{"compound": "BiRuF6", "space_group": "R-3, no. 148", "method": "DFT-r2SCAN", "mean discharge potential against lithium with a lower cut-off of 1.5 V [V]": 3.36, "capacity for lithium uptake on discharge to 1.5 V [mAh/g]": 379, "volume change on Li uptake down to 1.5 V [%]": 20}